When In<sub>4</sub>GaP<sub>4</sub>Sb [No. 44] is calculated with PET-MAD-S 1.6 (machine-learned potential), the θ<sub>D</sub>^el is 273.7 K.
We ran GGA-PBEsol on BaLa<sub>2</sub>Cu [No. 99] and found that its θ<sub>D</sub>^el is 164.6 K.